Simulation summary

tetragonal LuCo₂Ge₂ (I4/mmm), Ga_Ge defect, 1 of 10 replaced by HSE06 → ΔE_sub 0.4 eV
orthorhombic Sc₆ZnIn₅ (Cmmm) by r2SCAN → number of 3d electrons per scandium atom in filled states 1.9, EF-referenced center of mass of the occupied Sc 3d partial DOS -1.43 eV, number of 3d electrons per zinc atom in filled states 9.9, EF-referenced center of mass of the occupied Zn 3d partial DOS -7.15 eV, number of 5s electrons per indium atom in filled states 1.2, EF-referenced center of mass of the occupied In 5s partial DOS -5.95 eV